DFT results

* TaNb2WO8 (Cmm2): SevenNet-l3i5 (machine-learned potential) (remark: doubtful: it relaxed to a cell whose proportions differ from the given one's by over 8%) volume of the unit cell 296.6 Å³, number of formula units Z 2